Computed values

compound; symmetry; theory; result
Au₂GeBr₆; C2/c, #15; r²SCAN+rVV10; "E above hull 61 meV/atom; cohesive energy E_c 2.65 eV per atom; mass per unit volume 4.76 g/cm^3; formation energy with SOC -0.348 eV per atom"
SnSr₃Te₄; P4/mmm, #123; r²SCAN+rVV10; hole effective mass in the ab plane 0.11 m₀
CuPd₃Sc₄; P4/mmm, #123; r²SCAN; "Sc 3d projected DOS at the Fermi level (states/eV per Sc atom) 0.66; Pd 4d projected DOS at the Fermi level (states/eV per Pd atom) 0.16; Cu 3d projected DOS at the Fermi level (states/eV per Cu atom) 0.11"
LiHfNiGa; F-43m; r²SCAN; energy separation ΔE to the next valence band 0.44 eV